DFT results

crystal, symmetry, method, EFG Vzz (Ni) [×10²¹ V/m²], EFG asymmetry parameter η at the Ni site, size of the Ni NMR quadrupolar coupling CQ [MHz], highest zero-field quadrupole resonance frequency of the Ni nuclei [MHz], EFG Vzz (Ga) [×10²¹ V/m²], EFG asymmetry parameter η at the Ga site
La2NiGaSi2, Imm2, DFT-r2SCAN, 7.78, 0.25, 30.5, 15.4, 2.03, 0.46